Calculated properties

Crystal & Space group & Functional & Electronic specific heat coefficient γ [mJ/(mol K²)] \\
\hline
IrYC2 & Amm2 & PBEsol with the coupling to phonons & 3.52 \\